Calculated properties

crystal, space group, theory, result
CoPtGe4, R-3m, DFT-PBEsol, "volume of the conventional unit cell (hexagonal axes, Z = 3) 291.6 Å³"
HfTi2SSe5, P3m1, r2SCAN+rVV10, cell volume V 204.1 Å³; number of formula units Z 1
ScFeLa2O6, R-3, r2SCAN+U, volume of the conventional unit cell (hexagonal axes) 382.5 Å³; number of atoms in the cell 30; volume per atom 12.75 Å³
cubic barium tin oxide, -, DFT-r2SCAN, volume of the unit cell (5 atoms) 70.49 Å³; volume per atom 14.10 Å³
CaNi4In2Sn, R-3m, DFT-PBEsol, "unit cell volume (hexagonal axes, Z = 3) 398.4 Å³; volume per atom 16.60 Å³"
GaAl2InS6, R3, DFT (LDA), conventional cell volume (hexagonal axes) 540.2 Å³; number of formula units Z 3
Ta2NiIrPt2Zn2, C222, DFT (LDA), unit-cell volume (16 atoms) 225.3 Å³
PdNa2F3Br, Amm2, DFT-PBEsol, unit cell volume 230.5 Å³; number of atoms in the cell 14; volume per atom 16.46 Å³